compound & symmetry & system & theory & remark & result \\
\hline
Pr2Ta2O7Cl2 & C2/m & - & DFT-r2SCAN & - & specific heat capacity at constant volume c$_V$ (T = 298 K) 0.317 J/g·K \\
Sc$_3$Si & Pnma, No. 62 & - & DFT-r2SCAN & - & D(E) averaged from about 0.4 eV below to about 0.4 eV above E$_F$ 1.105 states/eV per atom \\
GaNiTi & P$\bar{6}$2m, No. 189 & - & DFT-r2SCAN & - & absorptive part of the interband relative permittivity at 0.5 eV 14; absorptive part of the interband relative permittivity at 0.75 eV 27; absorptive part of the interband relative permittivity at 1 eV 32; absorptive part of the interband relative permittivity at 1.25 eV 30; absorptive part of the interband relative permittivity at 1.5 eV 36; absorptive part of the interband relative permittivity at 2 eV 29 \\
VCrInCl$_6$ & P312, No. 149 & - & r²SCAN+U+rVV10 shifted to the HSE06 gap & - & RI (long-wavelength limit) 2.06; ε$_∞$ 4.23; 589 nm refractive index 1.75; double refraction at long wavelengths 0.013; optical anisotropy Δn (589 nm) 0.010; direct absorption onset at α = 1 μm⁻¹ 1.75 eV \\
Ir$_2$Sc$_3$Mg & P4/mmm, No. 123 & - & vdW-DF-cx & - & V/N 19.0 Å³ per atom \\
Ga$_2$GeTe & I$\bar{4}$2d, No. 122 & Te self-interstitial, growth conditions most conducive to defect formation & r²SCAN+rVV10 with HSE06 band edges & further charges may be stable & ΔE$_f$(q = +2) with the Fermi energy at the VBM 3.33 eV; ΔE$_f$(q = +1) with the Fermi energy at the VBM 3.20 eV; ΔE$_f$(q = 0) with the Fermi energy at the VBM 3.17 eV; ΔE$_f$(q = -1) with the Fermi energy at the VBM 4.29 eV; ΔE$_f$(q = -2) with the Fermi energy at the VBM 5.23 eV \\
CoHfSi$_3$ & Cmmm, No. 65 & (010) surface, 10.2 Å thick film & PBEsol+DMFT & - & largest persistent d-electron local moment in the paramagnet 0.130 μB; max. d-shell μ$_{inst}$ 1.307 μB; ratio of the quasiparticle effective mass to the band mass 1.105 \\
SnPtMg$_3$ & C2/m, No. 12 & - & DFT-r2SCAN & - & absorptive part of the interband relative permittivity at 0.5 eV 52; absorptive part of the interband relative permittivity at 0.75 eV 41; absorptive part of the interband relative permittivity at 1 eV 32; absorptive part of the interband relative permittivity at 1.25 eV 26; absorptive part of the interband relative permittivity at 1.5 eV 20; absorptive part of the interband relative permittivity at 2 eV 17 \\
PbAg$_2$BeTe$_3$Se & P1, No. 1 & - & PET-OMAD-S (machine-learned potential) & - & minimum optical phonon frequency ω$_{min}$ at the Γ point (imaginary modes negative) 28.26 cm^-1 \\
Mo$_8$WV$_3$ & Immm, No. 71 & - & DFT-r2SCAN & - & per-atom electron population of the occupied V(3d) states 3.8; centroid of the occupied V 3d PDOS (E$_F$ = 0) -1.88 eV; per-atom electron population of the occupied W(5d) states 4.9; centroid of the occupied W 5d PDOS (E$_F$ = 0) -2.94 eV; per-atom electron population of the occupied Mo(4d) states 5.2; centroid of the occupied Mo 4d PDOS (E$_F$ = 0) -2.62 eV \\
PuPdNiO$_6$ & P$\bar{3}$1c, No. 163 & - & DFT-HSE06 & - & theoretical smallest valence-to-conduction band separation at the same k-point 2.12 eV \\
a-Se$_{0.8}$As$_{0.2}$ & - & - & r²SCAN+rVV10 & a learned potential made the glass & density 4.279 g/cm³; modulus of elasticity 12.311 GPa; mean coordination 2.200; average bond length 2.396 Å; formation energy 0.031 eV atom⁻¹ \\
BaSrIrCu & R3m & - & r²SCAN+rVV10 & - & absorptive part of the interband relative permittivity at 0.5 eV 30; absorptive part of the interband relative permittivity at 0.75 eV 53; absorptive part of the interband relative permittivity at 1 eV 30; absorptive part of the interband relative permittivity at 1.25 eV 16; absorptive part of the interband relative permittivity at 1.5 eV 13; absorptive part of the interband relative permittivity at 2 eV 12 \\
Ba$_3$Te$_2$S & P$\bar{3}$m1, No. 164 & - & r²SCAN and r²SCAN+rVV10 & - & ε$_∞$ 5.15; ionic dielectric constant ε$_{ion}$ 6.84; optical refractive index 2.27; optical birefringence 0.008; sub-gap reflectivity R 0.151; electronic polarisability 32.7 Å³ per formula unit \\
bodieite (Bi$_2$SO$_{10}$Te$_2$) & - & electron carriers & HSE06 + spin-orbit coupling & - & Seebeck coefficient (1e+18 cm⁻³ doping, 300 K) -662 uV/K; Seebeck coefficient (1e+19 cm⁻³ doping, 300 K) -464 uV/K; Seebeck coefficient (1e+20 cm⁻³ doping, 300 K) -270 uV/K; Seebeck coefficient (1e+21 cm⁻³ doping, 300 K) -102 uV/K \\
Nb2MnB2 & P4/mbm & - & DFT-r2SCAN & - & total solar absorptance of a smooth, flat surface 43 %; visible light transmission (VLT) at 10 nm film thickness 21 %; −Re(ε)/Im(ε) at a wavelength of 633 nm 0.00; reflectance at 633 nm 54 %; mean interband contribution to Im ε between 800 and 2500 nm 44.3; average 700–1350 nm optical absorption per particle volume for a small spherical nanoparticle in water 4.3 μm² per μm³ \\
Bi$_4$Mg$_5$Ba & P$\bar{3}$m1, No. 164 & - & DFT-HSE06 & - & theoretical smallest valence-to-conduction band separation at the same k-point 0.61 eV \\
MoBa$_2$O$_3$F$_4$ & Cc, No. 9 & electron carriers & r²SCAN + spin-orbit coupling & - & Seebeck coefficient (1e+18 cm⁻³ doping, 300 K) -700 uV/K; Seebeck coefficient (1e+19 cm⁻³ doping, 300 K) -502 uV/K; Seebeck coefficient (1e+20 cm⁻³ doping, 300 K) -304 uV/K; Seebeck coefficient (1e+21 cm⁻³ doping, 300 K) -109 uV/K \\
Ti$_3$SiC$_2$(0001)/4H-SiC(0001) contact with Ga replacing Si at the interface & - & 0.76×10¹⁴ cm⁻² & DFT-r2SCAN & an idealized interface; this method failed its lab check on Si and Ge & electron barrier change due to interface doping, Φ$_{Bn}$(doped) − Φ$_{Bn}$(clean) 0.11 eV \\
BaCoOS & Cmcm & - & DFT-r2SCAN & - & average cobalt spin moment with its induced spin polarisation included 3 μB \\
Co$_5$Si$_3$ & Cmmm, No. 65 & - & DFT-PBEsol & - & net magnetic moment μ 0.08 μB per atom \\
PdVTi$_2$ & P4$_2$/mmc, No. 131 & - & DFT-PBEsol & - & minimum optical phonon frequency ω$_{min}$ at the Γ point (imaginary modes negative) 138.8 cm^-1 \\
Ga$_2$AlMn$_3$Sc$_6$C$_3$ & C2/m, No. 12 & -0.8% [100] uniaxial strain & DFT-r2SCAN & - & a-axis length 9.695 Å; b 6.433 Å; lattice parameter c 7.401 Å; density 4.666 g/cm³; mean nearest-neighbour (NN) spacing 2.220 Å; minimum distance from C to its nearest neighbors 1.838 Å \\
BiNiMg$_4$ & Immm, No. 71 & - & DFT-r2SCAN & - & σ$_{abs}$/V for a small spherical nanoparticle in water at λ = 400–700 nm 12 μm²/μm³; σ$_{abs}$/V for a small spherical nanoparticle in water at λ = 700–1350 nm 4.2 μm²/μm³ \\